DFT results

* cubic K2AgAsCl6 [No. 225]: DFT (r2SCAN) CBM effective mass 0.35 m0
* tetragonal ordered Mg0.5Zn0.5O [No. 115], (100) plane strained biaxially by -1%: DFT (PBEsol) CBM effective mass 0.26 m0